Formula	Symmetry	Functional	Result
Mn<sub>3</sub>(AsO<sub>4</sub>)<sub>2</sub>	P2<sub>1</sub>/c, monoclinic	r²SCAN+U	volume of the conventional unit cell (Z = 2) 340.3 Å³
Cd<sub>3</sub>S<sub>2</sub>Se	Cm, monoclinic	PBEsol	unit cell volume (Z = 4) 621.8 Å³; volume per atom 25.91 Å³
perovskite-type LuRh<sub>3</sub>B	-	PBE	unit cell volume (5 atoms) 72.60 Å³
MnCo4	I4/m	r²SCAN+rVV10	unit cell volume (Z = 2) 113.2 Å³
NiAlAsSe	P-3m1, trigonal	r²SCAN+rVV10	unit cell volume 148.5 Å³; number of atoms in the cell 8
SrGeH<sub>6</sub>	R-3m, rhombohedral	PBEsol+D3	unit-cell volume (hexagonal axes) 235.1 Å³; number of atoms in the cell 24
M'-YTaO<sub>4</sub>	P2/c, monoclinic	PBE	unit-cell volume (Z = 2) 150.5 Å³; volume per atom 12.55 Å³
1T-TaS2	P-3m1	r²SCAN+rVV10	volume of the conventional unit cell (Z = 1) 58.44 Å³